First-principles data

formula & space group & case & method & result & expt. \\
\hline
ordered Ga0.5Al0.5Sb & P-4m2, #115 & - & r2SCAN+rVV10 & isochoric specific heat at 298 K 0.273 J/(g K) & - \\
Mg2Te3O & P21, #4 & - & r2SCAN & volume 28.2 Å³ per atom & - \\
K3Th2PuSe6 & C2/m & - & HSE06 & theoretical band gap 0.00 eV & - \\
Ca2GeAs2 & P21/c, #14 & - & r2SCAN & electron density of states mass 1.1 m_e; effective density of conduction states at 300 K 2.7e+19 per cm³; distance to the next conduction band 0.27 eV; hole mass 1.7 m_e; hole density of states mass 3.1 m_e; effective density of valence states at 300 K 1.4e+20 per cm³ & - \\
Tl3(CO3)F & P63/m, #176 & - & r2SCAN shifted to the HSE06 gap & onset of direct absorption at 1 per μm 4.00 eV; theoretical onset above band gap 0.43 eV; onset of direct absorption at 10 per μm 4.23 eV; direct absorption at 589 nm 0.00 per μm; efficiency of an ideal solar cell 0.5 μm thick by direct absorption 0.0 % & - \\
BaGa2Si2O8 & C2/c & - & BLYP & lattice constant a 13.758 Å; lattice constant b 13.508 Å; lattice constant c 8.906 Å; cell angle β 100.73 degrees & - \\
InGa2Al2As5 & Imm2, #44 & - & r2SCAN & lowest optical phonon at the zone centre (negative if imaginary) 53.32 cm⁻¹; mean lattice thermal conductivity at 300 K 20.83 W/(m K); mean lattice thermal conductivity at 300 K with a single isotope of each element 21.00 W/(m K) & - \\
Cs2SeCl6 (cesium hexachloroselenate) & Fm-3m, #225 & - & r2SCAN+rVV10 & isochoric specific heat at 298 K 0.385 J/(g K) & - \\
CaC2O2N2 & R3c & - & r2SCAN+rVV10 & formation energy -1.40 eV per atom & - \\
Mo2Ru3RhSi2 & I4mm, #107 & - & r2SCAN & theoretical band gap 0.00 eV & - \\
Cs3In2I7 & I4/mmm, #139 & - & HSE06 & theoretical band gap 0.00 eV & - \\
GaSiS3 & P-31m, #162 & - & r2SCAN+rVV10 & bulk over shear modulus 1.94; longitudinal sound speed 4.62 km/s; transverse sound speed 2.55 km/s; mean sound speed 2.84 km/s; Debye temperature 312 K; minimum lattice thermal conductivity 0.74 W/(m K) & - \\
ScWMn & Imma, #74 & - & r2SCAN & states at the Fermi level per eV per atom of its element (Sc 3d) 0.78; states at the Fermi level per eV per atom of its element (W 5d) 0.55; states at the Fermi level per eV per atom of its element (Mn 3d) 0.68 & - \\
CaCuAl2 & Cmcm, #63 & - & r2SCAN & mean interband ε2 from 800 to 2500 nm 27 & - \\
Zr5MnSb3 & P-62m, #189 & - & r2SCAN & shear modulus 60.1 GPa; Young's modulus 154 GPa; Poisson ratio 0.28; density 7.64 g/cm³; hydrostatic bulk modulus 115 GPa; universal anisotropy index 0.25 & - \\
SrZn2 & Imma, #74 & - & r2SCAN & rms displacement at 298 K (Sr, a) 0.119 Å; rms displacement at 298 K (Sr, b) 0.118 Å; rms displacement at 298 K (Sr, c) 0.122 Å; rms displacement at 298 K (Zn, a) 0.120 Å; rms displacement at 298 K (Zn, b) 0.133 Å; rms displacement at 298 K (Zn, c) 0.125 Å & - \\
ordered Cs1.5Rb0.5Se & P-4m2, #115 & at 0.5 GPa & LDA (VWN) & theoretical band gap 1.51 eV & - \\
VPt9Al2 & P4/mmm & - & r2SCAN & bulk modulus 251 GPa & - \\
RbOsHBr6 & P1 & - & r2SCAN+rVV10 & sizes of spin moments (with spin-orbit coupling, Os) 1.10 μB & - \\
Ag2HgSnTeS3 & Cm, #8 & - & r2SCAN+rVV10 & mean Bader basin volume (Ag) 22.2 Å³; mean Bader basin volume (Hg) 26.0 Å³; mean Bader basin volume (Sn) 20.5 Å³; mean Bader basin volume (Te) 37.5 Å³; mean Bader basin volume (S) 26.7 Å³ & - \\
ZnTe (zinc telluride) & P42/mnm, #136 & +1.5% shear strain between [110] and [001] & Hartree-Fock & onset of strong absorption (10 per μm) 8.467 eV; reflectance at 589 nm 10.85 %; refractive index at 589 nm 1.982; extinction coefficient at 589 nm 0.000; refractive index at 193 nm 2.275; extinction coefficient at 193 nm 0.000 & unstrained ZnTe (cubic, F-43m): refractive index 2.684 (at 10000 nm) \\
Zr4Ir3Pt & Pm, #6 & - & r2SCAN & electrons per atom (filled shells, Zr 4d) 3.0; band centre from the Fermi level (filled shells, Zr 4d) -2.84 eV; electrons per atom (filled shells, Ir 5d) 8.0; band centre from the Fermi level (filled shells, Ir 5d) -3.04 eV; electrons per atom (filled shells, Pt 5d) 8.9; band centre from the Fermi level (filled shells, Pt 5d) -4.06 eV & - \\
IrPdCuAl & F-43m & - & PBEsol & bulk modulus 217 GPa & - \\
KAg3Te2 & C2/m, #12 & - & r2SCAN & formation energy -0.46 eV per atom & - \\
FrCoTaO2F4 & C2, #5 & - & r2SCAN+U & distance to the next valence band of its spin 0.00 eV & - \\
PdAu6Zn2 & C2/m, #12 & - & r2SCAN & volume 16.7 Å³ per atom & - \\
Ag3MnSc3S8 & R-3m, #166 & - & r2SCAN shifted to the HSE06 gap & theoretical onset above band gap 0.21 eV; onset of direct absorption at 10 per μm 2.31 eV; direct absorption at 589 nm 5.7 per μm; efficiency of an ideal solar cell 0.5 μm thick by direct absorption 21.1 % & - \\
hydrophilite (calcium chloride) & - & - & r2SCAN+rVV10 & mean phonon frequency (Ca) 185 cm-1; mean phonon frequency (Cl) 148 cm-1 & - \\
SnH4 (stannane) & C2/c, #15 & - & HSE06 & theoretical least direct gap 6.35 eV & - \\
W2Ta & Cmcm, #63 & - & LAK & density of states within about 0.2 eV of the Fermi level 0.437 states/eV per atom & - \\
ZnSnF6 (zinc hexafluorostannate) & R-3, #148 & +3% biaxial strain in the (0001) plane, other dimensions held & r2SCAN & lowest optical phonon at the zone centre (negative if imaginary) 97.45 cm⁻¹; mean electronic relative permittivity 2.193; long-wavelength refractive index (mean over directions) 1.481; birefringence (extraordinary less ordinary index) 0.010 & - \\
YCoRh2B & P4/mmm & - & r2SCAN & states at the Fermi level 0.31 per eV per atom & - \\